When stibnite (antimony sulfide) is calculated with r2SCAN+SOC, the intrinsic electrical conductivity in the a direction divided by the relaxation time at 900 K is 0.00034 ×10¹⁸ per Ω m s, the intrinsic electrical conductivity in the b direction divided by the relaxation time at 900 K is 0.0039 ×10¹⁸ per Ω m s and the ratio of c-axis electrical conductivity to relaxation time at 900 K without doping is 0.00090 ×10¹⁸ per Ω m s.
When CuTe₂Br in P2₁/c, #14 is calculated with HSE06+SOC, the σ/τ at zero doping and T = 600 K is 4.2e-05 ×10¹⁸ per Ω m s and the σ/τ at zero doping and T = 900 K is 0.0044 ×10¹⁸ per Ω m s.
When TbAuGe in P6₃mc, #186 is calculated with r2SCAN+SOC (remark: The undoped crystal's own electrons and holes change the coefficient by 10 μV/K or more up to 10²⁰ per cm³ at 300 K, up to 10²⁰ at 600 K and up to 10²⁰ at 900 K, and the second set's often at heavier doping and lower temperature too. Those values, of which some even have their sign reversed, hang on the overlap, and on giving electrons and holes the same relaxation time. r2SCAN can close a real gap. In the DFT code and without spin-orbit coupling, HSE06 gives these bands no gap), the σ/τ at zero doping and T = 300 K is 27 ×10¹⁸ per Ω m s, the σ/τ at zero doping and T = 600 K is 32 ×10¹⁸ per Ω m s and the σ/τ at zero doping and T = 900 K is 39 ×10¹⁸ per Ω m s.
We ran HSE06+SOC on BaLaAgTeS2 in Cmcm and found that its intrinsic electrical conductivity in the a direction divided by the relaxation time at 900 K is 0.00020 ×10¹⁸ per Ω m s, its intrinsic electrical conductivity in the b direction divided by the relaxation time at 900 K is 1.7e-05 ×10¹⁸ per Ω m s and its ratio of c-axis electrical conductivity to relaxation time at 900 K without doping is 6.2e-05 ×10¹⁸ per Ω m s.
We ran r2SCAN+SOC on ZrSnS₃ in Pnma, #62 (remark: The undoped crystal's own electrons and holes change the coefficient by 10 μV/K or more up to 10¹⁸ per cm³ at 900 K, and the second set's often at heavier doping and lower temperature too. Those values hang on the gap, and on giving electrons and holes the same relaxation time. r2SCAN usually makes a gap too narrow. HSE06 gives these bands a gap of 1.52 eV) and found that its σ/τ at zero doping and T = 600 K is 0.00016 ×10¹⁸ per Ω m s and its σ/τ at zero doping and T = 900 K is 0.010 ×10¹⁸ per Ω m s.
We ran r2SCAN+SOC on Al₂SiS in I-42d, #122 and found that its σ/τ at zero doping and T = 900 K is 0.0022 ×10¹⁸ per Ω m s.
We ran HSE06+SOC on tungsten disulphide (WS₂) in P-6m2, #187 and found that its σ/τ at zero doping and T = 900 K is 0.00044 ×10¹⁸ per Ω m s.
We ran HSE06+SOC on BiSbTe₂S in R3m, #160 and found that its intrinsic electrical conductivity in the a direction divided by the relaxation time at 900 K is 2.2 ×10¹⁸ per Ω m s and its ratio of c-axis electrical conductivity to relaxation time at 900 K without doping is 0.62 ×10¹⁸ per Ω m s.
When Ca₃SnF₂ in Cmcm, #63 is calculated with HSE06+SOC, the intrinsic electrical conductivity in the a direction divided by the relaxation time at 900 K is 0.0022 ×10¹⁸ per Ω m s, the intrinsic electrical conductivity in the b direction divided by the relaxation time at 900 K is 0.00024 ×10¹⁸ per Ω m s and the ratio of c-axis electrical conductivity to relaxation time at 900 K without doping is 0.0055 ×10¹⁸ per Ω m s.
We ran r2SCAN+SOC on Ga2AlAsTe3 in Cm (remark: The undoped crystal's own electrons and holes change the coefficient by 10 μV/K or more up to 10¹⁹ per cm³ at 600 K and up to 10¹⁹ at 900 K, and the second set's often at heavier doping and lower temperature too. Those values, of which some even have their sign reversed, hang on the gap, and on giving electrons and holes the same relaxation time. r2SCAN usually makes a gap too narrow. HSE06 gives these bands a gap of 0.75 eV) and found that its σ/τ at zero doping and T = 300 K is 0.00061 ×10¹⁸ per Ω m s, its σ/τ at zero doping and T = 600 K is 0.12 ×10¹⁸ per Ω m s and its σ/τ at zero doping and T = 900 K is 0.89 ×10¹⁸ per Ω m s.
When Nb₂Ru₃Ge₂ in R3m, #160 is calculated with r2SCAN+SOC (remark: The undoped crystal's own electrons and holes change the coefficient by 10 μV/K or more up to 10¹⁸ per cm³ at 300 K, up to 10¹⁹ at 600 K and up to 10²⁰ at 900 K, and the second set's often at heavier doping and lower temperature too. Those values, of which some even have their sign reversed, hang on the gap, and on giving electrons and holes the same relaxation time. HSE06 gives these bands a gap of 0.69 eV), the intrinsic electrical conductivity in the a direction divided by the relaxation time at 300 K is 0.022 ×10¹⁸ per Ω m s, the intrinsic electrical conductivity in the a direction divided by the relaxation time at 600 K is 0.72 ×10¹⁸ per Ω m s, the intrinsic electrical conductivity in the a direction divided by the relaxation time at 900 K is 2.9 ×10¹⁸ per Ω m s, the ratio of c-axis electrical conductivity to relaxation time at 300 K without doping is 0.018 ×10¹⁸ per Ω m s, the ratio of c-axis electrical conductivity to relaxation time at 600 K without doping is 0.66 ×10¹⁸ per Ω m s and the ratio of c-axis electrical conductivity to relaxation time at 900 K without doping is 2.8 ×10¹⁸ per Ω m s.
When CdS in R3m is calculated with r2SCAN+SOC, the intrinsic electrical conductivity in the a direction divided by the relaxation time at 900 K is 0.00026 ×10¹⁸ per Ω m s and the ratio of c-axis electrical conductivity to relaxation time at 900 K without doping is 0.00026 ×10¹⁸ per Ω m s.
We ran HSE06+SOC on HgCdSe2 in Pmn21 and found that its intrinsic electrical conductivity in the a direction divided by the relaxation time at 300 K is 2.2e-05 ×10¹⁸ per Ω m s, its intrinsic electrical conductivity in the a direction divided by the relaxation time at 600 K is 0.015 ×10¹⁸ per Ω m s, its intrinsic electrical conductivity in the a direction divided by the relaxation time at 900 K is 0.16 ×10¹⁸ per Ω m s, its intrinsic electrical conductivity in the b direction divided by the relaxation time at 300 K is 1.9e-05 ×10¹⁸ per Ω m s, its intrinsic electrical conductivity in the b direction divided by the relaxation time at 600 K is 0.013 ×10¹⁸ per Ω m s and its intrinsic electrical conductivity in the b direction divided by the relaxation time at 900 K is 0.15 ×10¹⁸ per Ω m s.
We ran r2SCAN+SOC on BaYCuSe₃ in Cmcm, #63 (remark: The undoped crystal's own electrons and holes change the coefficient by 10 μV/K or more up to 10¹⁸ per cm³ at 900 K, and the second set's often at heavier doping and lower temperature too. Those values hang on the gap, and on giving electrons and holes the same relaxation time. r2SCAN usually makes a gap too narrow. HSE06 gives these bands a gap of 1.68 eV) and found that its intrinsic electrical conductivity in the a direction divided by the relaxation time at 600 K is 7.1e-05 ×10¹⁸ per Ω m s, its intrinsic electrical conductivity in the a direction divided by the relaxation time at 900 K is 0.0062 ×10¹⁸ per Ω m s, its intrinsic electrical conductivity in the b direction divided by the relaxation time at 600 K is 2.9e-05 ×10¹⁸ per Ω m s, its intrinsic electrical conductivity in the b direction divided by the relaxation time at 900 K is 0.0025 ×10¹⁸ per Ω m s, its ratio of c-axis electrical conductivity to relaxation time at 600 K without doping is 3.2e-05 ×10¹⁸ per Ω m s and its ratio of c-axis electrical conductivity to relaxation time at 900 K without doping is 0.0027 ×10¹⁸ per Ω m s.
We ran HSE06+SOC on AlSb in P42/mnm and found that its σ/τ at zero doping and T = 600 K is 6.4e-05 ×10¹⁸ per Ω m s and its σ/τ at zero doping and T = 900 K is 0.0049 ×10¹⁸ per Ω m s.
When BPSe₄ in I-4, #82 is calculated with r2SCAN+SOC, the σ/τ at zero doping and T = 900 K is 0.00057 ×10¹⁸ per Ω m s.
We ran r2SCAN+SOC on SrGa₂Te₄ in I422, #97 (remark: The undoped crystal's own electrons and holes change the coefficient by 10 μV/K or more up to 10¹⁸ per cm³ at 600 K and up to 10¹⁹ at 900 K, and the second set's often at heavier doping and lower temperature too. Those values, of which some even have their sign reversed, hang on the gap, and on giving electrons and holes the same relaxation time. r2SCAN usually makes a gap too narrow. HSE06 gives these bands a gap of 0.71 eV) and found that its intrinsic electrical conductivity in the a direction divided by the relaxation time at 300 K is 0.00043 ×10¹⁸ per Ω m s, its intrinsic electrical conductivity in the a direction divided by the relaxation time at 600 K is 0.062 ×10¹⁸ per Ω m s, its intrinsic electrical conductivity in the a direction divided by the relaxation time at 900 K is 0.43 ×10¹⁸ per Ω m s, its ratio of c-axis electrical conductivity to relaxation time at 300 K without doping is 0.00082 ×10¹⁸ per Ω m s, its ratio of c-axis electrical conductivity to relaxation time at 600 K without doping is 0.096 ×10¹⁸ per Ω m s and its ratio of c-axis electrical conductivity to relaxation time at 900 K without doping is 0.60 ×10¹⁸ per Ω m s.
We ran r2SCAN+SOC on BiScTe₃ in R3m, #160 (remark: The undoped crystal's own electrons and holes change the coefficient by 10 μV/K or more up to 10¹⁹ per cm³ at 300 K, up to 10¹⁹ at 600 K and up to 10²⁰ at 900 K, and the second set's often at heavier doping and lower temperature too. Those values hang on the gap, and on giving electrons and holes the same relaxation time. r2SCAN usually makes a gap too narrow. HSE06 gives these bands a gap of 0.02 eV) and found that its intrinsic electrical conductivity in the a direction divided by the relaxation time at 300 K is 0.88 ×10¹⁸ per Ω m s, its intrinsic electrical conductivity in the a direction divided by the relaxation time at 600 K is 2.3 ×10¹⁸ per Ω m s, its intrinsic electrical conductivity in the a direction divided by the relaxation time at 900 K is 4.4 ×10¹⁸ per Ω m s, its ratio of c-axis electrical conductivity to relaxation time at 300 K without doping is 0.26 ×10¹⁸ per Ω m s, its ratio of c-axis electrical conductivity to relaxation time at 600 K without doping is 0.71 ×10¹⁸ per Ω m s and its ratio of c-axis electrical conductivity to relaxation time at 900 K without doping is 1.3 ×10¹⁸ per Ω m s.
We ran r2SCAN+SOC on Cd3ZnSe4 in P-43m and found that its σ/τ at zero doping and T = 600 K is 9.8e-05 ×10¹⁸ per Ω m s and its σ/τ at zero doping and T = 900 K is 0.0064 ×10¹⁸ per Ω m s.
When Na2AuSb in Cmcm is calculated with r2SCAN+SOC (remark: The undoped crystal's own electrons and holes change the coefficient by 10 μV/K or more up to 10¹⁹ per cm³ at 600 K and up to 10¹⁹ at 900 K, and the second set's often at heavier doping and lower temperature too. Those values, of which some even have their sign reversed, hang on the gap, and on giving electrons and holes the same relaxation time. r2SCAN usually makes a gap too narrow. HSE06 gives these bands a gap of 0.53 eV), the intrinsic electrical conductivity in the a direction divided by the relaxation time at 300 K is 0.00061 ×10¹⁸ per Ω m s, the intrinsic electrical conductivity in the a direction divided by the relaxation time at 600 K is 0.067 ×10¹⁸ per Ω m s, the intrinsic electrical conductivity in the a direction divided by the relaxation time at 900 K is 0.39 ×10¹⁸ per Ω m s, the intrinsic electrical conductivity in the b direction divided by the relaxation time at 300 K is 0.00044 ×10¹⁸ per Ω m s, the intrinsic electrical conductivity in the b direction divided by the relaxation time at 600 K is 0.061 ×10¹⁸ per Ω m s and the intrinsic electrical conductivity in the b direction divided by the relaxation time at 900 K is 0.45 ×10¹⁸ per Ω m s.
When Ba₂Ca₂P₂S in I4/mmm, #139 is calculated with r2SCAN+SOC (remark: The undoped crystal's own electrons and holes change the coefficient by 10 μV/K or more up to 10¹⁹ per cm³ at 900 K, and the second set's often at heavier doping and lower temperature too. Those values hang on the gap, and on giving electrons and holes the same relaxation time. r2SCAN usually makes a gap too narrow. HSE06 gives these bands a gap of 1.13 eV), the σ/τ at zero doping and T = 600 K is 0.0034 ×10¹⁸ per Ω m s and the σ/τ at zero doping and T = 900 K is 0.074 ×10¹⁸ per Ω m s.
When Ag₂GaAlTe₄ in I-4, #82 is calculated with HSE06+SOC, the intrinsic electrical conductivity in the a direction divided by the relaxation time at 900 K is 0.00039 ×10¹⁸ per Ω m s and the ratio of c-axis electrical conductivity to relaxation time at 900 K without doping is 0.00038 ×10¹⁸ per Ω m s.
We ran HSE06+SOC on Cu2MgSnTe4 in I-4 and found that its σ/τ at zero doping and T = 300 K is 4.5e-05 ×10¹⁸ per Ω m s, its σ/τ at zero doping and T = 600 K is 0.025 ×10¹⁸ per Ω m s and its σ/τ at zero doping and T = 900 K is 0.26 ×10¹⁸ per Ω m s.
When CuPt-ordered Ga₂AsP in R3m, #160 is calculated with r2SCAN+SOC, the intrinsic electrical conductivity in the a direction divided by the relaxation time at 900 K is 0.0016 ×10¹⁸ per Ω m s and the ratio of c-axis electrical conductivity to relaxation time at 900 K without doping is 0.00094 ×10¹⁸ per Ω m s.
We ran HSE06+SOC on BaAg₂GeS₄ in I-42m, #121 and found that its σ/τ at zero doping and T = 900 K is 0.00010 ×10¹⁸ per Ω m s.
When AgAsO₃ in C2/m, #12 is calculated with r2SCAN+SOC (remark: The undoped crystal's own electrons and holes change the coefficient by 10 μV/K or more up to 10¹⁹ per cm³ at 900 K, and the second set's often at heavier doping and lower temperature too. Those values, of which some even have their sign reversed, hang on the gap, and on giving electrons and holes the same relaxation time. r2SCAN usually makes a gap too narrow. HSE06 gives these bands a gap of 1.97 eV), the σ/τ at zero doping and T = 600 K is 0.0023 ×10¹⁸ per Ω m s and the σ/τ at zero doping and T = 900 K is 0.061 ×10¹⁸ per Ω m s.
We ran HSE06+SOC on AgCuTiTe3 in C2/m and found that its σ/τ at zero doping and T = 300 K is 0.00062 ×10¹⁸ per Ω m s, its σ/τ at zero doping and T = 600 K is 0.12 ×10¹⁸ per Ω m s and its σ/τ at zero doping and T = 900 K is 0.81 ×10¹⁸ per Ω m s.
When BaGaAsO in P6₃mc, #186 is calculated with HSE06+SOC, the intrinsic electrical conductivity in the a direction divided by the relaxation time at 900 K is 0.00043 ×10¹⁸ per Ω m s.
We ran r2SCAN+SOC on Ca3PbH2 in Cmcm (remark: The undoped crystal's own electrons and holes change the coefficient by 10 μV/K or more up to 10¹⁸ per cm³ at 300 K, up to 10¹⁹ at 600 K and up to 10²⁰ at 900 K, and the second set's often at heavier doping and lower temperature too. Those values, of which some even have their sign reversed, hang on the gap, and on giving electrons and holes the same relaxation time. r2SCAN usually makes a gap too narrow. HSE06 gives these bands a gap of 0.26 eV) and found that its σ/τ at zero doping and T = 300 K is 0.074 ×10¹⁸ per Ω m s, its σ/τ at zero doping and T = 600 K is 0.79 ×10¹⁸ per Ω m s and its σ/τ at zero doping and T = 900 K is 2.3 ×10¹⁸ per Ω m s.
When K₄BeAs₂ in R-3m, #166 is calculated with r2SCAN+SOC (remark: The undoped crystal's own electrons and holes change the coefficient by 10 μV/K or more up to 10¹⁸ per cm³ at 900 K, and the second set's often at heavier doping and lower temperature too. Those values hang on the gap, and on giving electrons and holes the same relaxation time. r2SCAN usually makes a gap too narrow. HSE06 gives these bands a gap of 1.55 eV; The holes are so heavy that they may hop rather than move in bands, which the calculation assumes), the intrinsic electrical conductivity in the a direction divided by the relaxation time at 900 K is 0.0042 ×10¹⁸ per Ω m s and the ratio of c-axis electrical conductivity to relaxation time at 900 K without doping is 0.0039 ×10¹⁸ per Ω m s.
When BaBi₂Se₄ in Cmcm, #63 is calculated with r2SCAN+SOC (remark: The undoped crystal's own electrons and holes change the coefficient by 10 μV/K or more up to 10¹⁹ per cm³ at 600 K and up to 10²⁰ at 900 K, and the second set's often at heavier doping and lower temperature too. Those values, of which some even have their sign reversed, hang on the gap, and on giving electrons and holes the same relaxation time. r2SCAN usually makes a gap too narrow. HSE06 gives these bands a gap of 0.38 eV), the intrinsic electrical conductivity in the a direction divided by the relaxation time at 300 K is 0.011 ×10¹⁸ per Ω m s, the intrinsic electrical conductivity in the a direction divided by the relaxation time at 600 K is 0.50 ×10¹⁸ per Ω m s, the intrinsic electrical conductivity in the a direction divided by the relaxation time at 900 K is 2.2 ×10¹⁸ per Ω m s, the intrinsic electrical conductivity in the b direction divided by the relaxation time at 300 K is 0.0064 ×10¹⁸ per Ω m s, the intrinsic electrical conductivity in the b direction divided by the relaxation time at 600 K is 0.27 ×10¹⁸ per Ω m s and the intrinsic electrical conductivity in the b direction divided by the relaxation time at 900 K is 1.1 ×10¹⁸ per Ω m s.
We ran r2SCAN+SOC on BiMgTeO₆ in P-31c, #163 (remark: The undoped crystal's own electrons and holes change the coefficient by 10 μV/K or more up to 10²¹ per cm³ at 300 K, up to 10²¹ at 600 K and up to 10²¹ at 900 K, and the second set's often at heavier doping and lower temperature too. Those values hang on the overlap, and on giving electrons and holes the same relaxation time. r2SCAN can close a real gap. HSE06 gives these bands no gap) and found that its σ/τ at zero doping and T = 300 K is 98 ×10¹⁸ per Ω m s, its σ/τ at zero doping and T = 600 K is 110 ×10¹⁸ per Ω m s and its σ/τ at zero doping and T = 900 K is 120 ×10¹⁸ per Ω m s.